Within r2SCAN+rVV10, amorphous Zn48Sn35Ga17 oxide (remark: a learned potential made the glass) is found to have a glass-limit thermal conductivity at 300 K from Cahill's formula of 0.96 W/m·K, a high-temperature limit of the Cahill-Pohl minimum thermal conductivity of 1.1 W/m·K, a longitudinal acoustic velocity of 5.13 km s⁻¹ and a vT of 2.58 km s⁻¹.

Within r2SCAN+rVV10, melt-quenched amorphous AlYSiOxNy (Al:Y:Si = 38:32:30, O:N = 87:13) (remark: a learned potential made the glass) is found to have a glass-limit thermal conductivity at 300 K from Cahill's formula of 1.1 W/m·K, a high-temperature limit of the Cahill-Pohl minimum thermal conductivity of 1.4 W/m·K, a longitudinal acoustic velocity of 6.30 km s⁻¹ and a vT of 3.43 km s⁻¹.

Within r2SCAN+rVV10, melt-quenched amorphous Zn0.54Mg0.27Al0.19O1.095 (remark: a learned potential made the glass) is found to have a glass-limit thermal conductivity at 300 K from Cahill's formula of 1.1 W/m·K, a high-temperature limit of the Cahill-Pohl minimum thermal conductivity of 1.3 W/m·K, a longitudinal acoustic velocity of 5.84 km s⁻¹ and a vT of 2.99 km s⁻¹.

melt-quenched amorphous SiLaOxNy (Si:La = 63:37, O:N = 78:22) was studied in r2SCAN+rVV10 (remark: a learned potential made the glass), where its glass-limit thermal conductivity at 300 K from Cahill's formula equals 0.97 W/m·K, its high-temperature limit of the Cahill-Pohl minimum thermal conductivity equals 1.1 W/m·K, its longitudinal acoustic velocity equals 5.38 km s⁻¹ and its vT equals 2.98 km s⁻¹.

Within r2SCAN+rVV10, melt-quenched amorphous C–H (59 at.% C and 41 at.% H, 1.718 g/cm3) (remark: a learned potential made the glass) is found to have a glass-limit thermal conductivity at 300 K from Cahill's formula of 1.8 W/m·K, a high-temperature limit of the Cahill-Pohl minimum thermal conductivity of 2.7 W/m·K, a longitudinal acoustic velocity of 8.68 km s⁻¹ and a vT of 4.77 km s⁻¹.

Within r2SCAN+rVV10, melt-quenched amorphous AlSiOxNy (Al:Si = 70:30, O:N = 50:50) (remark: a learned potential made the glass) is found to have a glass-limit thermal conductivity at 300 K from Cahill's formula of 1.5 W/m·K, a high-temperature limit of the Cahill-Pohl minimum thermal conductivity of 2.1 W/m·K, a longitudinal acoustic velocity of 8.85 km s⁻¹ and a vT of 4.98 km s⁻¹.

Within r2SCAN+rVV10, melt-quenched amorphous SiYOxNy (Si:Y = 61:39, O:N = 80:20) (remark: a learned potential made the glass) is found to have a glass-limit thermal conductivity at 300 K from Cahill's formula of 1.1 W/m·K, a high-temperature limit of the Cahill-Pohl minimum thermal conductivity of 1.3 W/m·K, a longitudinal acoustic velocity of 5.99 km s⁻¹ and a vT of 3.28 km s⁻¹.

melt-quenched amorphous SiAlOxNy (Si:Al = 95:5, O:N = 63:37) was studied in r2SCAN+rVV10 (remark: a learned potential made the glass), where its glass-limit thermal conductivity at 300 K from Cahill's formula equals 1.3 W/m·K, its high-temperature limit of the Cahill-Pohl minimum thermal conductivity equals 1.6 W/m·K, its longitudinal acoustic velocity equals 7.36 km s⁻¹ and its vT equals 4.34 km s⁻¹.